Compound & Symmetry & Method & Unit-cell volume [Å³] & Number of atoms in the cell & Volume per atom [Å³] \\
\hline
InPbI$_3$ & No. 63 & HSE06 & 849.4 & 20 & 42.47 \\